First-principles data

When tetragonal CrPd12Ga3 intermetallic (#123) is calculated with r2SCAN, the cell volume per atom is 14.7 Å^3/atom.
We ran r²SCAN+rVV10 on orthorhombic In3Sn2Bi2 intermetallic (#71) and found that its cell volume per atom is 28.4 Å^3/atom.
We ran N12 on trigonal MnAs2O6 (#162) and found that its cell volume per atom is 10.2 Å^3/atom.
We ran r2SCAN on Sc4Au6LiCu (I4mm) and found that its cell volume per atom is 17.8 Å^3/atom.
We ran r2SCAN on cubic SrFeO3 and found that its cell volume per atom is 11.2 Å^3/atom.
We ran r2SCAN on La3Mn4Sn4 (Immm) and found that its cell volume per atom is 24.8 Å^3/atom.
When hexagonal RhInGe (rhodium indium germanide) (#189) is calculated with r2SCAN, the cell volume per atom is 17.2 Å^3/atom.
We ran vdW-DF on tetragonal La2NP (#129) (at 2 GPa) and found that its cell volume per atom is 24.6 Å^3/atom.